Computed values

According to r2SCAN meta-GGA, Ag1 Cd2 Ga1 S4 (I-42m, #121) has a frequency of the lowest Γ-point optical mode (negative values denote imaginary frequencies) of 42.04 1/cm, an average lattice thermal conductivity at 300 K of 2.631 W/m-K, a basal-plane (⊥ c) lattice thermal conductivity at T = 300 K of 2.683 W/m-K and an isotopically pure lattice thermal conductivity κ_pure at 300 K, averaged over x, y and z of 2.653 W/m-K.
According to HSE06 hybrid DFT, an oxygen vacancy in Ca1 O6 Sr1 Ti2 (Pmc21, #26) (site 2b at 0.5 0.32 0.49) (remark: further charges may be stable) has a (+2/+1) double donor level above the valence band of 3.88 eV, a (+2/+1) double donor level below the conduction band of 0.00 eV, a (+1/0) donor level above the valence band of 3.88 eV and a (+1/0) donor level below the conduction band of 0.00 eV.
According to r2SCAN meta-GGA, Ag1 Nb1 Pd6 (P4/mmm, #123) has an elastic shear modulus of 62.7 GPa, an E-modulus of 168 GPa, a Poisson's ratio of 0.34, a mass per unit volume of 11.3 g/cm³, a hydrostatic bulk modulus of 178 GPa and a universal anisotropy factor A_U of 1.3.
At the r2SCAN with HSE06 band edges level, a substitutional tin impurity at the indium site in In1 O3 Sc1 (R-3, #148) (in the growth that favours it most) shows a formation energy E_f of the defect with charge +1 for a Fermi level at the top of the valence band of -3.23 eV and a formation energy E_f of the defect with charge -1 for a Fermi level at the top of the valence band of 5.44 eV.
According to r2SCAN meta-GGA, PtAg2Au9 (P4/mmm) has a distance between nearest gold atoms of 2.87 angstrom, a first-neighbor distance r(Pt–Au) of 2.87 angstrom and a first-neighbor distance r(Ag–Au) of 2.90 angstrom.
According to r2SCAN shifted to the HSE06 gap, Bi14CrO24 (P1) has an optical absorption edge at 1 μm⁻¹ (direct transitions only) of 3.24 eV, a theoretical offset of the absorption onset above the band gap of 0.02 eV, an optical absorption edge at 10 μm⁻¹ (direct transitions only) of 3.33 eV, an α_dir(589 nm) of 0.00 per μm and a photovoltaic efficiency limit of a 0.5 μm film from direct optical transitions of 2.6 %.
According to r2SCAN meta-GGA, Ag2 Al1 Pd2 (Fmmm, #69) has an average volume per atom of 15.5 Å³/atom.
According to r2SCAN+rVV10 with HSE06 band edges, the tetragonal BiOF(001)/tetragonal Cu2ZnGeS4(001) interface has a band offset VBM(film) − VBM(substrate) of -2.60 eV and a band offset CBM(film) − CBM(substrate) of -0.0553 eV.
According to HSE06 hybrid DFT, electrons in NdNbO4 (C2/c) has an absolute Seebeck coefficient S(T = 900 K) at doping level N = 1e+18 cm⁻³ of -771 μV/K, an absolute Seebeck coefficient S(T = 900 K) at doping level N = 1e+19 cm⁻³ of -573 μV/K, an absolute Seebeck coefficient S(T = 900 K) at doping level N = 1e+20 cm⁻³ of -376 μV/K and an absolute Seebeck coefficient S(T = 900 K) at doping level N = 1e+21 cm⁻³ of -190 μV/K.
According to r2SCAN+rVV10 with HSE06 band edges, interstitial Li in Te2SeO7 (Pmn21) (in equilibrium with the phases into which the crystal would decompose) (remark: further charges may be stable) has a formation energy E_f of the defect with charge +1 for a Fermi level at the top of the valence band of -1.42 eV.
At the r2SCAN meta-GGA level, Sc5MgZn3 (P63/mcm) shows an average net Bader charge per Sc atom of 1.28 e and an average net Bader charge per Zn atom of -2.47 e.
According to r2SCAN meta-GGA, As1 Ge1 Na1 Rh2 (I4mm, #107) has a 400–700 nm absorption cross section per volume of a sphere in water in the small-particle limit of 18 μm²/μm³ and a 700–1350 nm absorption cross section per volume of a sphere in water in the small-particle limit of 6.9 μm²/μm³.
According to r2SCAN+rVV10, As1 Ba2 Sb1 Zn1 (P21/m, #11) (at 300 K) has a v_median of heat carriers along the axis of largest κ of 1.3 km/s and a median lifetime of heat-carrying phonons along the direction of highest thermal conductivity of 7.9 ps.
At the r2SCAN+rVV10 level, C8H8N2Br2 (C2/m, #12) shows a 4p orbital population per Br atom (occupied states) of 5.0 and a band center ε_4p − E_VBM of occupied Br states of -1.10 eV.
At the r2SCAN meta-GGA level, akermanite dicalcium magnesium disilicate shows a K/μ of 2.40, a speed of sound (longitudinal) of 7.13 km/s, a speed of sound (transverse waves) of 3.69 km/s, a mean sound velocity v_m of 4.13 km/s, a characteristic Debye temperature Θ of 527 K and an amorphous limit of the lattice thermal conductivity of 1.5 W/m-K.
At the HSE06 hybrid DFT level, Al on Ga's site next to Ge on Ga's site in β-Ga2O3 (C2/m) (remark: shallow levels aren't counted) shows an only stable charge state of 1 e.
According to HSE06 hybrid DFT, Br4 I2 Zr3 (P3m1, #156) has a theoretical band gap of 0.80 eV.
According to r2SCAN meta-GGA, Cu4 Hf2 Si4 Ti1 (Immm, #71) has a 5d orbital population per Hf atom (occupied states) of 3.3, a Hf 5d-band center vs. E_F (occupied states) of -3.32 eV, a 3d orbital population per Ti atom (occupied states) of 3.0, a Ti 3d-band center vs. E_F (occupied states) of -1.91 eV, a 3d orbital population per Cu atom (occupied states) of 9.7 and a Cu 3d-band center vs. E_F (occupied states) of -4.45 eV.
At the r2SCAN meta-GGA level, Ba3 Ge1 O1 S4 (R3m, #160) shows an average volume per atom of 28.8 Å³/atom.
At the r2SCAN+D3(BJ) level, a nanosheet of O4 Pt1 Sn1 (C2/m, #12) (1 layer) shows a conduction-band effective mass of 0.66 m_e.
According to DFT (PBEsol), Ba2 Bi1 La1 O6 (R-3, #148) has a frequency of the lowest Γ-point optical mode (negative values denote imaginary frequencies) of 30.40 1/cm, a one-third of the trace of the high-frequency dielectric tensor of 4.961, a n_∞ (orientational average) of 2.227 and a birefringence Δn (n_e − n_o) of -0.042.
According to HSE06+SOC, hole-type charge carriers in tungstic oxide (WO3) (Pbcm, #57) has an absolute Seebeck coefficient S(T = 300 K) at doping level N = 1e+18 cm⁻³ of 700 μV/K, an absolute Seebeck coefficient S(T = 300 K) at doping level N = 1e+19 cm⁻³ of 502 μV/K, an absolute Seebeck coefficient S(T = 300 K) at doping level N = 1e+20 cm⁻³ of 306 μV/K and an absolute Seebeck coefficient S(T = 300 K) at doping level N = 1e+21 cm⁻³ of 125 μV/K.
At the mBEEF level, Zr2TaTe6 (C2/m) shows a near-Fermi-level density of states (DOS, window half-width ≈ 0.2 eV) of 0.441 states/eV per atom.
According to r2SCAN meta-GGA, Al1 Ru1 Sc2 (P4/mmm, #123) has an intraband plasma frequency of 4.35 eV, a √⟨v_F²⟩ of 5.68 ×10⁵ m/s, a resistivity–mean free path product (ρλ) of 15.1 ×10⁻¹⁶ Ω m², a min. plasma freq. of 4.15 eV, a maximum plasma frequency of 4.45 eV and an electrical resistivity times electron mean free path (ρ·λ) for transport along the best axis of 14.0 ×10⁻¹⁶ Ω m².
According to r2SCAN+rVV10, C15H9Br2NO3 (P-1) has an average net Bader charge per C atom of 0.08 e, an average net Bader charge per H atom of 0.09 e, an average net Bader charge per O atom of -0.71 e, an average net Bader charge per N atom of 0.31 e and an average net Bader charge per Br atom of -0.04 e.
According to r2SCAN meta-GGA, lanthanum oxide bromide (LaOBr) (P4/nmm, #129) (at 300 K) has a frequency at 50% cumulative lattice thermal conductivity for 100 nm grains of 71 1/cm and a frequency at 90% cumulative lattice thermal conductivity for 100 nm grains of 339 1/cm.
According to r2SCAN+rVV10, a cubic PrH2(110)/orthorhombic Sb2Se3(101) stack has a shortest interatomic distance across the interface of 2.88 angstrom and an interfacial dipole shift of -2.80 eV.
According to r2SCAN+rVV10, As1 Fe3 (Pm-3m, #221) (remark: doubtful) has an E_form of -0.07 eV atom⁻¹.
At the r2SCAN with HSE06 band edges level, an aluminum self-interstitial in hexagonal tungsten bronze-type aluminum trifluoride (in the growth that favours it most) shows a defect formation enthalpy with the Fermi energy at midgap of 1.00 eV.
At the DFT (PBEsol) level, Mg1 Ti1 (P4/nmm, #129) shows a near-Fermi-level density of states (DOS, window half-width ≈ 0.2 eV) of 0.587 states/eV per atom and an average v_F of 2.918 10⁵ m/s.
According to HSE06+SOC, the InAs1−xSbx (x = 0.3125)/In0.5Ga0.5As0.75Sb0.25 interface, strained to GaSb (001) has a theoretical band gap E_g of the second layer of 0.165 eV.
According to r2SCAN meta-GGA, Bi1 Fe1 Se1 (Pbca, #61) has a DOS at E_F with SOC of 0.44 per eV per atom.